crystal	space group	system	method	remark	result
SbGaO$_{3}$	#99	-	rev-vdW-DF2	-	lowest optical-branch frequency at the BZ center (negative for an imaginary mode) -122.3 1/cm
SiP	P-3m1	-1% biaxial strain in the (0001) plane	r2SCAN+D3(BJ)	-	lowest optical-branch frequency at the BZ center (negative for an imaginary mode) 115.3 1/cm; κ$_{l}$,avg (300 K) 83.04 W/(m K); basal-plane (⊥ c) lattice thermal conductivity at room temperature 122.0 W/(m K); c-axis component of the lattice thermal conductivity tensor at room temperature 5.210 W/(m K); average lattice thermal conductivity of the isotopically pure crystal at room temperature 85.39 W/(m K)
BaMg$_{2}$P$_{2}$O$_{8}$	#147	-	MACE-MPA-0 (machine-learned potential)	-	lowest optical-branch frequency at the BZ center (negative for an imaginary mode) 66.34 1/cm
1T-SnS$_{2}$	-	-	PET-OMAD-S+D3(BJ) (machine-learned potential)	doubtful: it relaxed to a cell whose proportions differ from the given one's by over 8%	lowest optical-branch frequency at the BZ center (negative for an imaginary mode) 211.2 1/cm
Mn$_{4}$Al$_{3}$Si	#123	under biaxial strain of +2.25% in the (001) plane, other dimensions fixed	MACE-MPA-0 (machine-learned potential)	doubtful: it relaxed to a cell whose proportions differ from the given one's by over 8%	lowest optical-branch frequency at the BZ center (negative for an imaginary mode) 89.01 1/cm
Ag2CdGeS4	I-42m	+2% uniaxial strain along [100], other dimensions held	PET-OMat-S (machine-learned potential)	-	lowest optical-branch frequency at the BZ center (negative for an imaginary mode) 38.81 1/cm
Heusler ScCo$_{2}$Sn	-	under biaxial strain of +3% in the (001) plane, other dimensions fixed	DFT-HSE06	doubtful	lowest optical-branch frequency at the BZ center (negative for an imaginary mode) 135.9 1/cm
B$_{2}$NP	#122	-	DFT-PBEsol	-	lowest optical-branch frequency at the BZ center (negative for an imaginary mode) 391.3 1/cm; ⟨ε$_{∞}$⟩ 7.851; κ$_{l}$,avg (300 K) 209.0 W/(m K); basal-plane (⊥ c) lattice thermal conductivity at room temperature 216.8 W/(m K); c-axis component of the lattice thermal conductivity tensor at room temperature 193.4 W/(m K); average lattice thermal conductivity of the isotopically pure crystal at room temperature 224.6 W/(m K)